1. Li$_{4}$PdSbO$_{6}$ (space group C2): r2SCAN meta-GGA paramagnetic Curie–Weiss temperature -15 K
2. Ca2NiRh2 (space group Immm): r2SCAN meta-GGA paramagnetic Curie–Weiss temperature 202 K
3. RbCoMnCl$_{6}$ (space group P1): r2SCAN+U+rVV10 paramagnetic Curie–Weiss temperature 9.8 K
4. RbPbCrF6 (space group P3): r2SCAN+U paramagnetic Curie–Weiss temperature -0.92 K
5. LiTiO$_{2}$ (space group P$\bar{1}$): r2SCAN+U paramagnetic Curie–Weiss temperature -38 K
6. FeNbTe$_{3}$ (space group P2$_{1}$/m): r2SCAN meta-GGA paramagnetic Curie–Weiss temperature -1090 K
7. CaCo$_{4}$P$_{2}$ (space group P4$_{2}$/mnm): r2SCAN meta-GGA (remark: With all its spins parallel, the crystal lies 0.32 meV per spin above this order in r2SCAN, which is far less than in the model. So its spins don't follow the model, and none of these values can be relied on) paramagnetic Curie–Weiss temperature 103 K
8. Sc3CuAl (space group Cmcm): r2SCAN meta-GGA paramagnetic Curie–Weiss temperature 427 K
9. RaCoOsO$_{6}$ (space group P312): r2SCAN+U paramagnetic Curie–Weiss temperature -32 K
10. BaFeIrP$_{2}$ (space group I$\bar{4}$m2): r2SCAN meta-GGA (remark: The state that began with all its spins parallel has lost its moments, and lies 26 meV per spin above this order in r2SCAN, which is far less than parallel spins do in the model. So its spins don't follow the model, and none of these values can be relied on) paramagnetic Curie–Weiss temperature -982 K
11. RbMgVCl$_{6}$ (space group C2): r2SCAN+U+rVV10 paramagnetic Curie–Weiss temperature -0.49 K
12. 6H-perovskite Ba3CeO9Ru2: r2SCAN meta-GGA paramagnetic Curie–Weiss temperature -215 K
13. KCu$_{2}$H$_{3}$Se$_{2}$O$_{10}$ (space group C2/m): r2SCAN+U paramagnetic Curie–Weiss temperature 3.6 K
14. BaCuTiS$_{3}$ (space group Cmcm): r2SCAN meta-GGA paramagnetic Curie–Weiss temperature 12 K
15. ZnCoSnF$_{6}$ (space group P312): r2SCAN+U paramagnetic Curie–Weiss temperature -2.1 K